Computed values

Compound & Symmetry & System & Functional & Aggregate shear-wave velocity V_S [km s⁻¹] & Elastic-constant Debye temperature T_D [K] \\
\hline
ordered CsZnAs0.5P0.5 & No. 187 & superlattice, 1/1 stacking & DFT-PBEsol & 2.225 & 239.7 \\
Cd2MnPN4 & No. 42 & - & DFT-PBEsol & 3.169 & 459.2 \\
LuBiO4 (lutetium bismuth oxide) & No. 15 & - & DFT-PBEsol & 2.418 & 346.5 \\
NbAl & Cmmm & - & DFT-r2SCAN & 3.495 & 455.0 \\